Calculated properties

In$_{6}$IrSe$_{2}$S (P1) by r2SCAN+rVV10 => DOS(E$_{F}$) (with SOC) 0.25 per eV per atom
LaC (C2/m) by r2SCAN+rVV10 => DOS at the Fermi level 0.52 per eV per atom
HfTcB2 (Pnma), (210) surface by r²SCAN => E$_{surf}$ 2.81 J m-2
SbO(PO4) (C2/c), (11-1) surface, ending in half a plane of Sb over O, from the bulk band edges by HSE06 => E$_{vac}$ − E$_{CBM}$ 3.75 eV
Ac$_{3}$Si$_{2}$S$_{8}$I (C2/c), Ac monovacancy, on the 8f position with (x, y, z) = (0.2, 0.38, 0.68) by DD-RSH-CAM => E(-1/-3) - E$_{VBM}$ 1.93 eV, E$_{CBM}$ - E(-1/-3) 2.68 eV
CaAl$_{2}$Sb$_{2}$O$_{7}$ (R32), at a temperature of 600 K by r²SCAN => third- to second-order force ratio F$_{3}$/F$_{2}$ in percent at classical thermal displacements 23, percent of heat-carrying phonon scattering due to four-phonon processes 14, percentage of κ$_{lat}$ carried by phonon coherences 13
Ba2SnPbO6 (C2/m), +2% uniaxial strain along [100] by r²SCAN (remark: without LO-TO splitting) => ω$_{max}$(Γ) 680 cm^-1
Magnéli phase Ti$_{6}$O$_{11}$ (P$\bar{1}$) by r2SCAN+U (remark: has imaginary modes; without LO-TO splitting) => ω$_{max}$(Γ) 798 cm^-1
intermetallic Nb$_{7}$Mo (I4/mmm), (100) surface plane, 6.9 Å slab by r²SCAN => work function φ 4.66 eV
Ca$_{2}$MnSbO$_{6}$ (P2$_{1}$/m), at a temperature of 600 K by r2SCAN+U => lattice contribution to the thermal conductivity parallel to a 2.4 W/m-K, LTC along the b-axis 3.1 W/m-K, LTC along the c-axis 2.4 W/m-K
Co$_{2}$Si(P$_{2}$O$_{7}$)$_{2}$ (C2/c) by r2SCAN+U and HSE06 => highest polar longitudinal optical phonon frequency 1314 cm^-1
film of HoMg(110) (Pm$\bar{3}$m) on Ba$_{2}$ZnSb$_{2}$(010) (Ibam) by r2SCAN+rVV10 with HSE06 band edges (remark: this method failed a lab check: a barrier's change between two metals on one substrate; 4f levels left out) => Schottky barrier to the conduction band 0.133 eV, Schottky barrier to the valence band 0.482 eV
Y2SiO5 (P21/c), holes by r2SCAN + spin-orbit coupling => Seebeck coefficient α for a doping density of 1e+18/cm³ at 900 K 786 μV K⁻¹, Seebeck coefficient α for a doping density of 1e+19/cm³ at 900 K 588 μV K⁻¹, Seebeck coefficient α for a doping density of 1e+20/cm³ at 900 K 390 μV K⁻¹, Seebeck coefficient α for a doping density of 1e+21/cm³ at 900 K 190 μV K⁻¹
Zn2Sn2SbP3 (C2), electrons by HSE06 + spin-orbit coupling => maximum S²σ/τ at 300 K 9.4 ×10¹⁰ W/(m K² s), maximum S²σ/τ at 600 K 37 ×10¹⁰ W/(m K² s), maximum S²σ/τ at 900 K 73 ×10¹⁰ W/(m K² s)
Cd4Sn3GeAs8 (C2) by optB86b-vdW (remark: doubtful: it includes the strain energy of another functional's geometry) => E$_{mix}$ (ref. CdSnAs$_{2}$ and CdGeAs$_{2}$, both I$\bar{4}$2d) 3.726 meV per atom
delafossite AgRhO$_{2}$, Cd at the Ag position by r2SCAN with HSE06 band edges (remark: further charges may be stable) => N$_{unpaired}$ (q = +1) 0.00, N$_{unpaired}$ (q = 0) 1
cesium gadolinium beryllium telluride (CsGdBeTe$_{3}$) (Cmcm) by r²SCAN => site magnetic moment (max.) 7.01 μ_B, saturation magnetization 0.00 T, lowest energy among non-FM spin configurations, referenced to FM -3 meV per magnetic atom
intermetallic TiPtZn$_{2}$ (P2$_{1}$/m) by r²SCAN => absorption cross section per unit volume of a small sphere in water from 400 to 700 nm 16 μm²/μm³, absorption cross section per unit volume of a small sphere in water from 700 to 1350 nm 4.4 μm²/μm³
Sc2Mg2PtAuZn2 (P-4m2) by r²SCAN (remark: metallic, and in good metals electrons carry most of the heat) => Pugh's ductility index (B/G) 2.36, longitudinal elastic wave velocity (v$_{l}$) 4.40 km/s, S-wave velocity V$_{S}$ 2.29 km/s, Debye sound velocity v$_{D}$ 2.56 km/s, θ$_{D}$ 294 K, minimum lattice thermal conductivity κ$_{min}$ 0.74 W/m-K
PoSe$_{2}$ (Pbca) by HSE06+D3 => calculated minimum direct energy gap 1.40 eV, density ρ 6.71 g/cm³, formation energy with respect to competing phases 155 meV per atom
Ga$_{5}$As$_{3}$S$_{3}$ (Pmm2), at a temperature of 600 K by r²SCAN => frequency ω at which the normalized cumulative κ$_{L}$ reaches 50% 45 cm^-1, frequency ω at which the normalized cumulative κ$_{L}$ reaches 90% 102 cm^-1
barium palladium oxide (BaPdO$_{2}$) (Cmcm), at a temperature of 300 K by r²SCAN => Λ$_{median}$ of heat-carrying phonons 20 nm, median heat-carrier speed 2.4 km/s, median τ of heat-carrying phonons 9.6 ps
BaBF5 (Pmn21) by r²SCAN => heat of formation -3.65 eV/atom
barium palladium iridium oxide (BaPdIrO$_{6}$) (P312) by r²SCAN => E above hull 11 meV per atom, cohesive energy of the solid 4.62 eV/atom, density ρ 6.47 g/cm³, SOC-corrected formation energy -1.264 eV/atom